Simulation summary

crystal, symmetry, system, method, result
Cs2KSb, F-43m, element: K, "r2SCAN, harmonic", r2SCAN ratio of the top to the bottom of the first phonon gap (1 if gapless) 1.11; vibrational zero-point energy at the r²SCAN level 11.4 meV atom⁻¹; r²SCAN-calculated S_vib at 298 K 235.6 J/(mol K); centroid of the K-projected phonon DOS calculated with r2SCAN 85 cm^-1; ⟨F⟩_K (r²SCAN) 18 N/m
LiBaBi, P63/mmc, -, "r2SCAN, harmonic", r2SCAN ratio of the top to the bottom of the first phonon gap (1 if gapless) 1.84; vibrational zero-point energy at the r²SCAN level 25.5 meV atom⁻¹; r²SCAN-calculated S_vib at 298 K 129.6 J/(mol K)
Cs2KIrBr6, Fm-3m, element: Cs, "r2SCAN, harmonic", r2SCAN ratio of the top to the bottom of the first phonon gap (1 if gapless) 1.33; vibrational zero-point energy at the r²SCAN level 17.9 meV atom⁻¹; r²SCAN-calculated S_vib at 298 K 515 J/(mol K); centroid of the Cs-projected phonon DOS calculated with r2SCAN 39 cm^-1; ⟨F⟩_Cs (r²SCAN) 13 N/m
LuScRh2, Fm-3m, -, "r2SCAN, harmonic", r2SCAN ratio of the top to the bottom of the first phonon gap (1 if gapless) 1.26; vibrational zero-point energy at the r²SCAN level 27.3 meV atom⁻¹; r²SCAN-calculated S_vib at 298 K 143.2 J/(mol K)
RbTlSe2, I4/mcm, element: Rb, "r2SCAN+rVV10, harmonic", r2SCAN ratio of the top to the bottom of the first phonon gap (1 if gapless) 1.12; vibrational zero-point energy at the r²SCAN level 18.7 meV atom⁻¹; r²SCAN-calculated S_vib at 298 K 187.2 J/(mol K); centroid of the Rb-projected phonon DOS calculated with r2SCAN 78 cm^-1; ⟨F⟩_Rb (r²SCAN) 33 N/m; r2SCAN rms vibrational amplitude of Rb per Cartesian direction at 0 K 0.053 angstrom
LaErAl4, P6/mmm, -, "r2SCAN, harmonic", r2SCAN ratio of the top to the bottom of the first phonon gap (1 if gapless) 1; vibrational zero-point energy at the r²SCAN level 35.7 meV atom⁻¹; r²SCAN-calculated S_vib at 298 K 187.2 J/(mol K)
Cs2Li2ZrTe4, C2/m, -, "r2SCAN, harmonic", r2SCAN ratio of the top to the bottom of the first phonon gap (1 if gapless) 1.52; vibrational zero-point energy at the r²SCAN level 24.7 meV atom⁻¹; r²SCAN-calculated S_vib at 298 K 392.4 J/(mol K)
Cs2HfF6 (cesium hexafluorohafnate), Fm-3m, -, "r2SCAN, harmonic", "r2SCAN ratio of the top to the bottom of the first phonon gap (1 if gapless) 1.32; vibrational zero-point energy at the r²SCAN level 36.8 meV atom⁻¹; r²SCAN-calculated S_vib at 298 K 351.9 J/(mol K); Cv (r2SCAN, harmonic, T = 298 K) 199.8 J/(mol K)"